DFT results

hexagonal Ti6FeSn2 (P-62m) was studied in r2SCAN, where its electrons per atom (filled shells, Ti 3d) equals 2.9, its band centre from the Fermi level (filled shells, Ti 3d) equals -1.37 eV, its electrons per atom (filled shells, Fe 3d) equals 6.9, its band centre from the Fermi level (filled shells, Fe 3d) equals -2.10 eV, its electrons per atom (filled shells, Sn 5s) equals 1.4 and its band centre from the Fermi level (filled shells, Sn 5s) equals -8.02 eV.
KZnAsTe3 (P21/m) was studied in r2SCAN+rVV10, where its electrons per atom (filled shells, K 3p) equals 6.0, its band centre from the valence band top (filled shells, K 3p) equals -14.06 eV, its electrons per atom (filled shells, Zn 3d) equals 10, its band centre from the valence band top (filled shells, Zn 3d) equals -6.76 eV, its electrons per atom (filled shells, As 4s) equals 1.9 and its band centre from the valence band top (filled shells, As 4s) equals -10.11 eV.
hexagonal ThPdAl (P-62m) was studied in r2SCAN, where its electrons per atom (filled shells, Al 3p) equals 2.2 and its band centre from the Fermi level (filled shells, Al 3p) equals -2.53 eV.
Within r2SCAN, orthorhombic CrFe14Co (Cmmm) is found to have an electrons per atom (filled shells, Cr 3d) of 5.0, a band centre from the Fermi level (filled shells, Cr 3d) of -3.31 eV, an electrons per atom (filled shells, Fe 3d) of 6.8, a band centre from the Fermi level (filled shells, Fe 3d) of -2.48 eV, an electrons per atom (filled shells, Co 3d) of 7.8 and a band centre from the Fermi level (filled shells, Co 3d) of -2.70 eV.
tetragonal Mn3Pd12Sn (P4/mmm) was studied in r2SCAN, where its electrons per atom (filled shells, Sn 5p) equals 2.4 and its band centre from the Fermi level (filled shells, Sn 5p) equals -4.27 eV.
Within r2SCAN+rVV10, orthorhombic La3YSb2 (Immm) is found to have an electrons per atom (filled shells, La 5d) of 2.3, a band centre from the Fermi level (filled shells, La 5d) of -1.71 eV, an electrons per atom (filled shells, La 4f) of 0.1, a band centre from the Fermi level (filled shells, La 4f) of -1.54 eV, an electrons per atom (filled shells, Y 4d) of 2.1 and a band centre from the Fermi level (filled shells, Y 4d) of -1.47 eV.
monoclinic Mg8RhAu2 (C2/m) was studied in r2SCAN, where its electrons per atom (filled shells, Rh 4d) equals 9.1, its band centre from the Fermi level (filled shells, Rh 4d) equals -2.13 eV, its electrons per atom (filled shells, Au 5d) equals 9.8 and its band centre from the Fermi level (filled shells, Au 5d) equals -5.25 eV.
Within r2SCAN+rVV10, cubic K6SrCl8 (Fm-3m) is found to have an electrons per atom (filled shells, K 3p) of 6.0, a band centre from the valence band top (filled shells, K 3p) of -10.77 eV, an electrons per atom (filled shells, Cl 3p) of 5.8 and a band centre from the valence band top (filled shells, Cl 3p) of -0.46 eV.
triclinic C16H32Co3N6O16S2 (P-1) was studied in r2SCAN+rVV10, where its electrons per atom (filled shells, N 2p) equals 3.6, its band centre from the valence band top (filled shells, N 2p) equals -6.39 eV, its electrons per atom (filled shells, H 1s) equals 0.6, its band centre from the valence band top (filled shells, H 1s) equals -6.49 eV, its electrons per atom (filled shells, Co 3d) equals 7.2 and its band centre from the valence band top (filled shells, Co 3d) equals -1.81 eV.
Within r2SCAN, tetragonal YRhPO (P4/nmm) is found to have an electrons per atom (filled shells, Y 4d) of 1.4, a band centre from the Fermi level (filled shells, Y 4d) of -4.88 eV, an electrons per atom (filled shells, Rh 4d) of 8.1, a band centre from the Fermi level (filled shells, Rh 4d) of -3.97 eV, an electrons per atom (filled shells, P 3p) of 3.5 and a band centre from the Fermi level (filled shells, P 3p) of -4.83 eV.
Within r2SCAN, monoclinic BaNi3Sb2 (C2/m) is found to have an electrons per atom (filled shells, Ba 5p) of 6.0, a band centre from the Fermi level (filled shells, Ba 5p) of -13.91 eV, an electrons per atom (filled shells, Ni 3d) of 9.0, a band centre from the Fermi level (filled shells, Ni 3d) of -1.69 eV, an electrons per atom (filled shells, Sb 5s) of 1.7 and a band centre from the Fermi level (filled shells, Sb 5s) of -9.98 eV.
Ba2Pt8As (Amm2) was studied in r2SCAN, where its electrons per atom (filled shells, Ba 5p) equals 6.0, its band centre from the Fermi level (filled shells, Ba 5p) equals -12.66 eV, its electrons per atom (filled shells, Pt 5d) equals 9.0, its band centre from the Fermi level (filled shells, Pt 5d) equals -2.98 eV, its electrons per atom (filled shells, As 4s) equals 1.6 and its band centre from the Fermi level (filled shells, As 4s) equals -12.45 eV.
tetragonal FrAuH3 (I4/mmm) was studied in r2SCAN, where its electrons per atom (filled shells, Au 5d) equals 9.6, its band centre from the valence band top (filled shells, Au 5d) equals -2.57 eV, its electrons per atom (filled shells, H 1s) equals 1.3 and its band centre from the valence band top (filled shells, H 1s) equals -2.33 eV.
tetragonal Ca2Ir3ZnSi4 (P-4m2) was studied in r2SCAN, where its electrons per atom (filled shells, Ir 5d) equals 8.3, its band centre from the Fermi level (filled shells, Ir 5d) equals -3.36 eV, its electrons per atom (filled shells, Zn 3d) equals 9.9, its band centre from the Fermi level (filled shells, Zn 3d) equals -7.90 eV, its electrons per atom (filled shells, Si 3p) equals 3.1 and its band centre from the Fermi level (filled shells, Si 3p) equals -3.96 eV.
Within r2SCAN, rhombohedral YPd4Ga2Al (R-3m) is found to have an electrons per atom (filled shells, Y 4d) of 1.9, a band centre from the Fermi level (filled shells, Y 4d) of -2.30 eV, an electrons per atom (filled shells, Pd 4d) of 9.3, a band centre from the Fermi level (filled shells, Pd 4d) of -3.70 eV, an electrons per atom (filled shells, Ga 4s) of 1.1 and a band centre from the Fermi level (filled shells, Ga 4s) of -7.07 eV.
Within r2SCAN+U, Ag2CoF4 (Pbca) is found to have an electrons per atom (filled shells, Ag 4d) of 9.9, a band centre from the valence band top (filled shells, Ag 4d) of -1.16 eV, an electrons per atom (filled shells, Co 3d) of 7.1, a band centre from the valence band top (filled shells, Co 3d) of -2.25 eV, an electrons per atom (filled shells, F 2p) of 5.7 and a band centre from the valence band top (filled shells, F 2p) of -4.16 eV.
ZrRu2Zn (P4/mmm) was studied in r2SCAN, where its electrons per atom (filled shells, Zr 4d) equals 3.0, its band centre from the Fermi level (filled shells, Zr 4d) equals -2.78 eV, its electrons per atom (filled shells, Ru 4d) equals 7.5, its band centre from the Fermi level (filled shells, Ru 4d) equals -2.09 eV, its electrons per atom (filled shells, Zn 3d) equals 9.9 and its band centre from the Fermi level (filled shells, Zn 3d) equals -6.82 eV.
Within r2SCAN, tetragonal Y5Pd4Cu (P4/mmm) is found to have an electrons per atom (filled shells, Y 4d) of 2.0, a band centre from the Fermi level (filled shells, Y 4d) of -2.35 eV, an electrons per atom (filled shells, Pd 4d) of 9.3, a band centre from the Fermi level (filled shells, Pd 4d) of -3.43 eV, an electrons per atom (filled shells, Cu 3d) of 9.7 and a band centre from the Fermi level (filled shells, Cu 3d) of -3.17 eV.
Within r2SCAN, triclinic SrAl2B28 (P1) is found to have an electrons per atom (filled shells, Al 3p) of 1.3, a band centre from the valence band top (filled shells, Al 3p) of -7.40 eV, an electrons per atom (filled shells, B 2p) of 2.4 and a band centre from the valence band top (filled shells, B 2p) of -4.75 eV.
orthorhombic Ce3AuS6 (Cmc2_1) was studied in r2SCAN, where its electrons per atom (filled shells, Ce 5d) equals 2.0, its electrons per atom (filled shells, Ce 4f) equals 1.1, its band centre from the valence band top (filled shells, Ce 4f) equals -1.03 eV, its electrons per atom (filled shells, Au 5d) equals 9.5, its band centre from the valence band top (filled shells, Au 5d) equals -3.47 eV and its electrons per atom (filled shells, S 3p) equals 4.5.
rhombohedral CsK(ClO4)2 (R-3m) was studied in r2SCAN, where its electrons per atom (filled shells, O 2p) equals 4.7 and its band centre from the valence band top (filled shells, O 2p) equals -2.49 eV.
Within r2SCAN, ScGaAl2S6 (C2/c) is found to have an electrons per atom (filled shells, Sc 3d) of 1.5, an electrons per atom (filled shells, Ga 4s) of 0.9, a band centre from the valence band top (filled shells, Ga 4s) of -7.41 eV, an electrons per atom (filled shells, Ga 4p) of 1.7, an electrons per atom (filled shells, Al 3p) of 1.6 and an electrons per atom (filled shells, S 3p) of 4.7.
Within r2SCAN, LiCdPaS4 (Imma) is found to have an electrons per atom (filled shells, Cd 4d) of 10, a band centre from the valence band top (filled shells, Cd 4d) of -7.55 eV, an electrons per atom (filled shells, Pa 6d) of 2.7, an electrons per atom (filled shells, Pa 5f) of 1.7, a band centre from the valence band top (filled shells, Pa 5f) of -1.33 eV and an electrons per atom (filled shells, S 3p) of 4.7.
tetragonal ThFe2Si2 (I4/mmm) was studied in r2SCAN, where its electrons per atom (filled shells, Si 3p) equals 3.0 and its band centre from the Fermi level (filled shells, Si 3p) equals -3.40 eV.
rhombohedral LaPt3 (R-3m) was studied in r2SCAN, where its electrons per atom (filled shells, La 5d) equals 2.1, its band centre from the Fermi level (filled shells, La 5d) equals -3.40 eV, its electrons per atom (filled shells, La 4f) equals 0.2, its band centre from the Fermi level (filled shells, La 4f) equals -2.46 eV, its electrons per atom (filled shells, Pt 5d) equals 8.9 and its band centre from the Fermi level (filled shells, Pt 5d) equals -3.38 eV.
Within r2SCAN+rVV10, triclinic C8H11BO4 (P-1) is found to have an electrons per atom (filled shells, O 2p) of 4.5 and a band centre from the valence band top (filled shells, O 2p) of -4.71 eV.
cubic MnCu4Au (F-43m) was studied in r2SCAN, where its electrons per atom (filled shells, Mn 3d) equals 5.5, its band centre from the Fermi level (filled shells, Mn 3d) equals -3.51 eV, its electrons per atom (filled shells, Cu 3d) equals 9.8, its band centre from the Fermi level (filled shells, Cu 3d) equals -3.07 eV, its electrons per atom (filled shells, Au 5d) equals 9.7 and its band centre from the Fermi level (filled shells, Au 5d) equals -4.93 eV.
Within r2SCAN, monoclinic Ba2Pt3SnO12 (Cm) is found to have an electrons per atom (filled shells, Ba 5p) of 5.9, a band centre from the Fermi level (filled shells, Ba 5p) of -11.58 eV, an electrons per atom (filled shells, Pt 5d) of 7.2, a band centre from the Fermi level (filled shells, Pt 5d) of -4.53 eV, an electrons per atom (filled shells, Sn 5s) of 0.6 and a band centre from the Fermi level (filled shells, Sn 5s) of -6.47 eV.
Within r2SCAN+rVV10, monoclinic C5H4CuN2O4 (P2_1/c) is found to have an electrons per atom (filled shells, N 2p) of 3.6, a band centre from the valence band top (filled shells, N 2p) of -6.26 eV, an electrons per atom (filled shells, H 1s) of 0.6 and a band centre from the valence band top (filled shells, H 1s) of -7.84 eV.
Within r2SCAN, tetragonal La2NiGa7 (P-4m2) is found to have an electrons per atom (filled shells, La 5d) of 2.1, a band centre from the Fermi level (filled shells, La 5d) of -2.55 eV, an electrons per atom (filled shells, La 4f) of 0.2, a band centre from the Fermi level (filled shells, La 4f) of -1.60 eV, an electrons per atom (filled shells, Ni 3d) of 8.9 and a band centre from the Fermi level (filled shells, Ni 3d) of -1.49 eV.
Within r2SCAN+U, Cs2NpI5Br (I4mm) is found to have an electrons per atom (filled shells, Cs 5p) of 6.0, a band centre from the valence band top (filled shells, Cs 5p) of -7.48 eV, an electrons per atom (filled shells, Np 6d) of 2.3, an electrons per atom (filled shells, Np 5f) of 3.9, a band centre from the valence band top (filled shells, Np 5f) of -1.29 eV and an electrons per atom (filled shells, I 5p) of 5.4.
orthorhombic potassium tetrathioantimonate was studied in r2SCAN+rVV10, where its electrons per atom (filled shells, K 3p) equals 6.0, its band centre from the valence band top (filled shells, K 3p) equals -12.60 eV, its electrons per atom (filled shells, Sb 5s) equals 1.3, its band centre from the valence band top (filled shells, Sb 5s) equals -10.03 eV, its electrons per atom (filled shells, Sb 5p) equals 2.5 and its electrons per atom (filled shells, S 3p) equals 4.9.